Simulation summary

Compound; Space group; System; Theory; Remark; Result
YNiSi₂; R3̄m, rhombohedral; -; r2SCAN meta-GGA; -; "plasma energy ħω_p 4.67 eV; v_F,rms 6.71 ×10⁵ m/s; product of electrical resistivity ρ and carrier mean free path λ 15.6 ×10⁻¹⁶ Ω m²; ω_p,min 4.33 eV; largest principal plasma frequency 4.83 eV; ρ_0λ along the best axis 14.9 ×10⁻¹⁶ Ω m²"
Y₂RuGa₆; P3̄m1, trigonal; Ru-99 Mossbauer data; r2SCAN meta-GGA; -; "ruthenium isomer shift referenced to metallic ruthenium -0.46 mm/s; Ru quadrupole interaction eQV_zz -0.46 mm/s; electric field gradient (EFG) V_zz at ruthenium nuclei -5.96 ×10²¹ V/m²; EFG asymmetry parameter η at the Ru site 0.00"
NiAg2; C2/m; at 16 GPa; HSE06 hybrid DFT; doubtful: the cell isn't fully relaxed; theoretical bandgap 0.0 eV
CdZn4Se5; I-4m2; -; r2SCAN+rVV10; -; B_0 65 GPa
La₂CuAg₃Al₄; P4̄m2, tetragonal; -; r2SCAN meta-GGA; -; B_0 84 GPa
Sr₂Pt₄In₃Sb; P4̄m2, tetragonal; -; r2SCAN meta-GGA; -; "reflectance at a wavelength of 450 nm 54 %; reflectance at a wavelength of 550 nm 65 %; reflectance at a wavelength of 633 nm 69 %; reflectance at a wavelength of 650 nm 70 %"
Pd₃PtS₄; P4₂/m, tetragonal; -; r2SCAN meta-GGA; -; electron effective mass m* 0.61 m_e
C₁₅H₁₄F₂N₂O; P2₁2₁2, orthorhombic; -; r2SCAN+rVV10 shifted to the HSE06 gap; -; "direct-transition absorption onset at α = 1 × 10⁴ cm⁻¹ 5.07 eV; theoretical absorption threshold measured from the band-gap energy 0.35 eV; direct-transition absorption onset at α = 10 × 10⁴ cm⁻¹ 5.45 eV; 589 nm absorption coefficient due to k-conserving transitions 0.00 per μm; maximum theoretical PV efficiency for a 0.5-micrometer-thick absorber (direct absorption only) 0.0 %"
Rb3AcBi2Se6; C2/m; -; r2SCAN shifted to the HSE06 gap with spin–orbit coupling; -; "theoretical absorption threshold measured from the band-gap energy 0.09 eV; direct-transition absorption onset at α = 10 × 10⁴ cm⁻¹ 2.32 eV; 589 nm absorption coefficient due to k-conserving transitions 0.00 per μm; maximum theoretical PV efficiency for a 0.5-micrometer-thick absorber (direct absorption only) 18.4 %"
glassy Al₀.₆₉Ge₀.₁₄Si₀.₀₉B₀.₀₈O₁.₆₂; -; -; r2SCAN+rVV10; a learned potential made the glass; "constant-volume specific heat (harmonic approximation, 500 K) 0.923 kJ/(kg K); constant-volume specific heat (harmonic approximation, 600 K) 0.975 kJ/(kg K)"
CoGeTe₃; R3̄, rhombohedral; at 300 K; r2SCAN+rVV10; -; "a-axis κ_ph within one 100 nm crystallite 6.4 W/m·K; b-axis lattice thermal conductivity of a single 100 nm grain 6.4 W/m·K; lattice contribution to the thermal conductivity along c within one grain of size 100 nm 0.61 W/m·K"
A15 Mo3Ga; Pm-3n; -; r2SCAN meta-GGA; -; "maximum zone-centre vibrational frequency of the computational cell 282.1 cm⁻¹; Poisson's ratio (Voigt–Reuss–Hill average) 0.279; polycrystalline longitudinal sound velocity 6.486 km s⁻¹; transverse acoustic velocity v_T in polycrystalline form 3.589 km s⁻¹; Debye temperature from elastic wave velocities 481.6 K"